## ReO2F3 (#14), (10-4) face, O0.5F0.5 (out of ReO2F2) termination above Re0.5O0.5F0.5 (out of ReO2F2), a half layer of F, a half layer of F, Re0.5O1.5F1.5 (out of ReO2F2), ReO1.5F1.5 (out of ReO2F2) and F, from the bulk band edges
r2SCAN+rVV10 results
E_vac − E_VBM: 9.51 eV

## NaAg2Cl3 (#139), (100) face, t_film = 5.8 Å
HSE06 hybrid DFT results
E_vac − E_VBM: 6.27 eV

## BaP4Te2 (#62), (001) face, Te termination above P, P, BaTe and 2 P, from the bulk band edges
r2SCAN+rVV10 results
E_vac − E_VBM: 5.08 eV

## GeAs2Te4 (#166), 2D form, 1 layer thick
rVV10 results
E_vac − E_VBM: 4.97 eV

## Sr2YTaO6 (#14), (001) face, O termination above 2 Sr, from the bulk band edges
r2SCAN meta-GGA results
E_vac − E_VBM: 4.52 eV

## rutile MnF2 (P42/mnm), (100) surface, ending in F over Mn, from the bulk band edges
HSE06 hybrid DFT results
E_vac − E_VBM: 7.81 eV

## defect chalcopyrite ZnGa2S4, (100) face, a half layer of S termination above ZnGa2, from the bulk band edges
HSE06 hybrid DFT results
E_vac − E_VBM: 7.82 eV

## SbSe2, Te substituting for Se (3-fold site) in a sheet, 1 in 48
r2SCAN meta-GGA results
E_vac − E_VBM: 5.21 eV

## PbZrO4 (#88), (001) face
r2SCAN meta-GGA results
E_vac − E_VBM: 7.45 eV

## molysite (FeCl3) (#148), (10-17) face, Cl termination above Fe, from the bulk band edges
r2SCAN+U+rVV10 results
E_vac − E_VBM: 8.24 eV

## Bi2MoO6 (Pca21), (100) surface, ending in O (out of 3 O) over 2 O (out of 3 O) and O, from the bulk band edges
HSE06 hybrid DFT results
E_vac − E_VBM: 7.82 eV

## CaFe3O5 (Cmcm), (130) surface, ending in CaO over 2 O, from the bulk band edges
HSE06 hybrid DFT results
E_vac − E_VBM: 4.06 eV

## ZnBeTe2 (#31), (010) face, ZnTe termination above BeTe, from the bulk band edges
HSE06 hybrid DFT results
E_vac − E_VBM: 5.49 eV

## Na3Ba3AsSb2 (#189), (10-10) face, t_film = 14.4 Å
r2SCAN meta-GGA results
E_vac − E_VBM: 2.87 eV

## MgCdTe2 (#31), (010) face, CdTe termination above CdTe, from the bulk band edges
HSE06 hybrid DFT results
E_vac − E_VBM: 5.99 eV

## Ba2InSn (#11), (10-1) face, 2 Ba termination above InSn, from the bulk band edges
HSE06 hybrid DFT results
E_vac − E_VBM: 2.30 eV